{"compound": "ordered Hf0.5Ti0.5Si", "space_group": "Pmc2_1", "method": "r²SCAN", "calculated band gap [eV]": 0.0}
{"compound": "ZnCdSeTe", "space_group": "R3m", "method": "rMS-RPBEl", "calculated band gap [eV]": 0.2}
{"compound": "Rb2CuCl7", "space_group": "I4/mmm", "method": "HSE06", "calculated band gap [eV]": 1.7}
{"compound": "CdB2O4", "space_group": "Cccm", "system": "under uniaxial strain of +1.6% in the [100] direction", "method": "r²SCAN", "calculated band gap [eV]": 3.8}